When B1 cadmium(II) selenide is calculated with PET-OMat-S (machine-learned potential), the cell volume (Z = 4) is 189.9 Å³. When GaInS2 (space group Pmn21) is calculated with PET-OMAD-S (machine-learned potential), the cell volume is 170.9 Å³, the number of atoms in the cell is 8 and the volume per atom is 21.36 Å³. When AlGaTi2 (space group Cmmm) is calculated with GGA-PBE, the cell volume is 127.7 Å³ and the number of atoms in the cell is 8. We ran HSE12s on Al4As3In3P4 (space group R3m) and found that its cell volume (hexagonal axes) is 991.6 Å³ and its number of formula units Z is 3. When LiMoO6V (space group Cm) is calculated with r²SCAN, the cell volume is 209.3 Å³ and the number of atoms in the cell is 18. When 3R-tantalum carbosulfide is calculated with LDA, the cell volume (hexagonal axes, 15 atoms) is 224.0 Å³. We ran LDA on SiS2-type beryllium dibromide and found that its cell volume is 289.5 Å³ and its number of formula units Z is 4. When ILi2O6Sc (space group R3) is calculated with r²SCAN, the cell volume (hexagonal axes) is 312.3 Å³ and the number of formula units Z is 3.